{"formula": "Ta7Nb2Au4C6", "sg": "P2/m", "xc": "DFT (r2SCAN)", "volume of the unit cell [Å³]": 527.8, "number of atoms in the cell": 38}
{"formula": "Y2O3", "sg": "R-3c", "xc": "DFT (LDA)", "cell volume V (hexagonal axes, Z = 6) [Å³]": 414.7}